Simulation summary

Task: estimate the GGA-PBEsol result for orthorhombic IrYGe2 (#63).
Answer: cell volume 304.2 Å³, number of formula units Z 4 and volume per atom 19.01 Å³